Simulation summary

At the PBE level, Sr<sub>4</sub>SeS<sub>3</sub> (space group Pm-3m) (remark: doubtful: it includes the strain energy of another functional's geometry) shows a mixing enthalpy with respect to Fm-3m SrS and Fm-3m SrSe of 11.29 meV/atom.